First-principles data

GW (G0W0@HSE06) run on GaSiO3 (No. 162) finished: theoretical band gap = 6.9 eV
r2SCAN+rVV10 run on sodium thallium niobium chloride (NaTlNbCl6) (No. 163) finished: sizes of spin moments (with spin-orbit coupling, Nb) = 0.63 μB, net spin moment (with spin-orbit coupling) = 1.00 μB per formula unit